Crystal  Symmetry  Functional  Remark  Result
Mn2Fe3Pt2Pd  Pmm2  DFT (PBEsol)  not the ground state  unit cell volume (8 atoms) 106.8 Å³
C$_{4}$Cl$_{4}$S$_{3}$  #2  HSE06+D3(BJ)  -  unit cell volume (22 atoms) 458.5 Å³